Sr3RhCmO6 in R-3c, #167 by DFT-HSE06 -> calculated direct band gap 3.82 eV, calculated band gap with SOC 3.64 eV
GaNH2 in P3m1, #156 by r2SCAN+rVV10 -> electron effective mass for density of states calculations 0.31 m₀, N_C (300 K) 4.3e+18 cm^-3, energy offset of the second conduction band from the first 4.85 eV, effective mass (holes) 1.2 m₀, density-of-states mass m_d* for holes 5.1 m₀, N_V (300 K) 2.9e+20 cm^-3
Zn4MnOS4 in Cm, #8 by DFT-r2SCAN -> CB effective mass m_e* at 15° from the a* direction 0.26 m₀, electron mass transverse to that direction 0.29 m₀
rutile titanium dioxide, migration of the Na interstitial, singly positive by RPA+ on HSE06's orbitals (remark: this method missed its lab check) -> barrier height for migration in the [0 0 1] direction 0.13 eV
CaTi2N3 in Immm, #71 by DFT-r2SCAN -> net magnetization 0.0 μB/atom
BaNiZnGa2 in P4/mmm, #123 by DFT-r2SCAN -> compression modulus 64 GPa
LiFeRh2O5 in P21/m, #11 by r2SCAN+U -> maximum local magnetic moment 3.30 μ_B, magnetisation μ_0M 0.00 T
HgCd2Te2Se in Cmc21, #36, H interstitial (H_{i}) by r2SCAN+rVV10 with HSE06 band edges -> trap level E_t − E_v (+/0) 1.00 eV, trap depth E_c − E_t (+/0) 0.01 eV
ScPdGa in Pnma, #62 by DFT-r2SCAN -> Δ_SC 0.23 meV, relative width of the superconducting gap distribution 57 %, London length λ_L 54 nm, ξ 310 nm, electronic heat capacity coefficient renormalised by electron-phonon coupling 5.2 mJ/(K² mol of formula units), total density of states at E_F (spin up + spin down) 0.45 per eV per atom
MgSnF4 in Cmc21, #36 by DFT-r2SCAN -> mean Bader effective charge Q_B of Mg 1.80 e, mean Bader effective charge Q_B of Sn 1.63 e, mean Bader effective charge Q_B of F -0.86 e
LaGe/Ge(110) by r2SCAN with HSE06 band edges -> electron barrier height 0.65 eV, hole barrier height 0.00 eV
calcium bismuthide in P-3m1, #164 by r2SCAN shifted to the HSE06 gap + spin-orbit coupling -> calculated absorption onset relative to the band gap 0.39 eV, lowest photon energy with direct absorption coefficient α_dir ≥ 10 μm⁻¹ 1.69 eV, 589 nm absorption coefficient due to k-conserving transitions 24 per μm, ideal solar conversion efficiency of a 0.5 micron thick PV cell without phonon-assisted absorption 19.8 %